{"formula": "hexagonal MoSnS2Se2", "sg": "P-6m2", "xc": "BEEF-vdW", "remark": "doubtful: it relaxed to a cell whose proportions differ from the given one's by over 8%", "volume per atom [Å^3/atom]": 23.5}
{"formula": "monoclinic RbNbO(P2O7)", "sg": "P21/c", "xc": "r2SCAN meta-GGA", "B0 [GPa]": 34}